{"compound": "Ag2MgSiSe4", "space_group": "I-4, tetragonal", "system": "vacancy on the selenium sublattice", "method": "the study of a defect in DD-RSH-CAM (with r2SCAN+rVV10's lattice and size correction)", "DD-RSH-CAM donor ionization energy [eV]": 1.94, "defect acceptor level above the VBM (DD-RSH-CAM) [eV]": 2.51, "DD-RSH-CAM energy separation between the deepest anion vacancy level and the nearer band edge [eV]": 0.92}